When Ti4Fe2Ir4Pd2ZnGa3 (Fmm2) is calculated with PBEsol, the conventional cell volume (64 atoms) is 874.8 Å³. We ran r2SCAN on Fe4CoNi (P3m1) and found that its volume of the conventional unit cell (6 atoms) is 69.24 Å³. When La2AuZnSi2 (P-6m2) is calculated with PBEsol, the unit cell volume is 134.1 Å³ and the number of formula units Z is 1. We ran r2SCAN on Ti14Ge3N12 (P-6m2) and found that its cell volume V is 309.1 Å³ and its number of atoms in the cell is 29. We ran r2SCAN on PaCoP (P-3m1) and found that its cell volume is 98.70 Å³ and its number of formula units Z is 2. When Bi2TeSe (P3m1) is calculated with rVV10, the unit-cell volume (12 atoms) is 403.3 Å³ and the volume per atom is 33.60 Å³. We ran r2SCAN on VReAs (P4/nmm) and found that its unit cell volume is 93.31 Å³ and its number of atoms in the cell is 6. We ran Stillinger-Weber (force field) on CdZnSe2 (P-4m2) and found that its cell volume V is 100.4 Å³, its number of formula units Z is 1 and its volume per atom is 25.11 Å³.